Calculated properties

## MgCo2 (Fd-3m, #227)
DFT-r2SCAN results
cell volume V: 316.3 Å³
number of formula units Z: 8

## K4Nb(CN)8 (I-4, #82)
DFT-r2SCAN results
volume of the unit cell (42 atoms): 793.4 Å³
volume per atom: 18.89 Å³

## InAl3P2Sb2 (P3m1)
SevenNet-l3i5 (machine-learned potential) results
volume of the unit cell: 213.3 Å³
number of formula units Z: 1
volume per atom: 26.67 Å³

## Li2CuPS4 (I-42m)
rVV10+U results
unit cell volume (Z = 2): 299.2 Å³

## NiBeB2 (Amm2, #38)
DFT-PBE results
unit cell volume (Z = 2): 62.16 Å³

## Ti4GaC3 (P63/mmc)
DFT-r2SCAN results
unit-cell volume (Z = 2): 190.4 Å³
volume per atom: 11.90 Å³

## PbSnSe2 (R-3m, #166)
MACE-MPA-0 (machine-learned potential) results
unit cell volume (hexagonal axes): 347.5 Å³
number of formula units Z: 3
volume per atom: 28.96 Å³

## Cu2V3S6Te (P-62m, #189)
vdW-DF-cx results
unit cell volume: 197.3 Å³
number of atoms in the cell: 12

## C6H8Cl4Hg2N2 (P-1)
r2SCAN+D3(BJ) results
volume of the conventional unit cell (22 atoms): 302.3 Å³
volume per atom: 13.74 Å³

## Mg2Ni3Be (R-3m, #166)
DFT-r2SCAN results
volume of the unit cell (hexagonal axes, 18 atoms): 221.0 Å³

## GeICl (P3m1, #156)
r2SCAN+D4 results
unit cell volume (3 atoms): 92.22 Å³

## MgCdHgS3 (Imm2)
PET-OMat-S (machine-learned potential) results
conventional cell volume: 304.1 Å³
number of atoms in the cell: 12
volume per atom: 25.34 Å³

## Al (I41/amd)
DFT-PBEsol results
cell volume: 75.00 Å³
number of atoms in the cell: 4

## V5Ni (Cmmm, #65)
DFT-PBEsol results
unit-cell volume: 149.5 Å³
number of atoms in the cell: 12

## MgSnHfO4 (Imma, #74)
DFT-r2SCAN results
cell volume (Z = 4): 388.7 Å³

## Ca2SnGeCl8 (P-1, #2)
DFT (LDA) results
cell volume V: 304.0 Å³
number of formula units Z: 1

## In6BP2Sb5 (R3m, #160)
PET-MAD-S 1.6 (machine-learned potential) results
unit-cell volume (hexagonal axes): 1273 Å³
number of formula units Z: 3
volume per atom: 30.32 Å³

## BiPO4 (I41/a)
r2SCAN+rVV10 results
cell volume V (24 atoms): 279.4 Å³

## NaSrTa2O6F (Imma, #74)
DFT-r2SCAN results
cell volume V: 581.7 Å³
number of formula units Z: 4

## Nd2ZnTiO6 (P21/c, #14)
DFT-r2SCAN results
volume of the unit cell: 241.4 Å³
number of formula units Z: 2

## Pd4GeSi (P-6m2, #187)
MACE-MPA-0 (machine-learned potential) results
unit cell volume: 89.22 Å³
number of atoms in the cell: 6
volume per atom: 14.87 Å³

## K2PtC2 (P-3m1, #164)
optB88-vdW results
unit-cell volume (Z = 1): 118.0 Å³
volume per atom: 23.61 Å³

## ScGeS (P4/nmm, #129)
rMS-RPBEl results
volume of the conventional unit cell: 110.7 Å³
number of formula units Z: 2

## TmCo2ScO6 (Pmn21, #31)
DFT-PBE results
cell volume V (Z = 2): 196.8 Å³
volume per atom: 9.840 Å³

## LaAlSe2 (Cm, #8)
DFT-PBEsol results
unit cell volume (Z = 4): 383.2 Å³

## Sc2TiAlC4 (Immm, #71)
DFT-r2SCAN results
volume of the unit cell (Z = 2): 175.8 Å³

## VSn3Se8 (P-3m1)
r2SCAN+D3(BJ) results
volume of the conventional unit cell: 294.9 Å³
number of formula units Z: 1
volume per atom: 24.57 Å³

## ThOSe (P4/nmm, #129)
DFT-PBEsol results
cell volume V (6 atoms): 111.6 Å³

## Tl4Ca2O3 (P-3m1)
DFT-r2SCAN results
unit cell volume: 189.4 Å³
number of formula units Z: 1

## Mg4PtPdGe2 (P-6m2)
PET-OMat-S (machine-learned potential) results
unit-cell volume: 144.9 Å³
number of formula units Z: 1

## Ni3Pd6Sn2Bi (P3m1, #156)
HSE03 results
unit cell volume: 184.6 Å³
number of atoms in the cell: 12
volume per atom: 15.38 Å³

## δ-Al3Ni2 (P-3m1, #164)
SevenNet-l3i5 (machine-learned potential) results
unit cell volume (5 atoms): 69.03 Å³